Ta2Nb3VN6 (P-6m2)
functional: PBEsol+DMFT
electronic heat capacity coefficient γ: 9.52 mJ/(mol K²)

CrRh3 (Pm-3m)
functional: PBEsol+DMFT
electronic heat capacity coefficient γ: 36.244 mJ/(mol K²)

tetragonal Y2NiGa (P4/mmm, No. 123)
functional: PBEsol+DMFT
electronic heat capacity coefficient γ: 6.528 mJ/(mol K²)

PdNi2Sn4 (R-3m)
functional: PBEsol+DMFT
electronic heat capacity coefficient γ: 6.356 mJ/(mol K²)

rhombohedral Hf2Nb2WC5 (R-3m, No. 166)
functional: PBEsol+DMFT
electronic heat capacity coefficient γ: 6.10 mJ/(mol K²)

Ni10HgAu (C2/m)
functional: PBEsol+DMFT
electronic heat capacity coefficient γ: 234.0 mJ/(mol K²)

orthorhombic CaVCrB6 (Imm2, No. 44), ε_biax = -1.6% in the (001) plane
functional: PBEsol+DMFT
electronic heat capacity coefficient γ: 10.467 mJ/(mol K²)

TiNb2Ga4 (I4/mmm)
functional: PBEsol+DMFT
electronic heat capacity coefficient γ: 4.515 mJ/(mol K²)

TiIrGe (P-6m2)
functional: PBEsol+DMFT
electronic heat capacity coefficient γ: 5.388 mJ/(mol K²)

triclinic LaPdO4 (P-1, No. 2)
functional: PBEsol+DMFT
electronic heat capacity coefficient γ: 30.972 mJ/(mol K²)

tetragonal Ti5S4 (I4/m, No. 87)
functional: PBEsol+DMFT
electronic heat capacity coefficient γ: 20.727 mJ/(mol K²)

Sr2CuI6 (C2/m)
functional: PBEsol+DMFT
electronic heat capacity coefficient γ: 14.769 mJ/(mol K²)

TaPd2P2 (P-3m1)
functional: PBEsol+DMFT
electronic heat capacity coefficient γ: 5.055 mJ/(mol K²)

cubic Co3Al (Fm-3m, No. 225)
functional: PBEsol+DMFT
electronic heat capacity coefficient γ: 96.20 mJ/(mol K²)

rhombohedral Co2NiPt2 (R3m, No. 160), lattice parameters set to Co2NiAl2 values
functional: PBEsol+DMFT
electronic heat capacity coefficient γ: 120.30 mJ/(mol K²)

half-Heusler VCoSb, under 2.5 GPa
functional: PBEsol+DMFT
electronic heat capacity coefficient γ: 42.48 mJ/(mol K²)